Compound	Theory	Interface separation energy [J/m2]	d_min (film–substrate) [Å]	Interface dipole barrier [eV]
calcium fluoride (111) (Fm3̄m)/barium titanate (100) (Amm2) junction, lattice match 3	r²SCAN+rVV10	0.834	2.00	-0.0563